DFT results

| Compound | Space group | Functional | Result |
|---|---|---|---|
| ScPt2Sn | P63/mmc | r²SCAN | volume of the unit cell 149.1 Å³; number of formula units Z 2 |
| V4SiSb2 | I4/mcm | r²SCAN | volume of the unit cell 475.2 Å³; number of atoms in the cell 28; volume per atom 16.97 Å³ |
| Cd1 Hg1 Mg6 O12 Zn4 | P1, #1 | SevenNet-l3i5+D3(BJ) (machine-learned potential) | volume of the unit cell 307.6 Å³; number of atoms in the cell 24 |
| Cs1 O3 Sb1 | R3̄, #148 | HSE | volume of the unit cell (hexagonal axes) 663.0 Å³; number of atoms in the cell 30 |
| Co5 Ga4 Mo1 | P4/mmm, #123 | r²SCAN | volume of the unit cell 120.3 Å³; number of atoms in the cell 10 |
| half-Heusler LiMgBi | F4̄3m, #216 | r²SCAN | volume of the unit cell (Z = 4) 309.1 Å³; volume per atom 25.76 Å³ |
| 2H-niobium(IV) selenide | P6₃/mmc, #194 | GFN1-xTB (tight binding) | volume of the unit cell 106.6 Å³; number of formula units Z 2; volume per atom 17.77 Å³ |
| Pt3Se4Te2 | Cm | r²SCAN+D3(BJ) | volume of the unit cell 395.7 Å³; number of formula units Z 2 |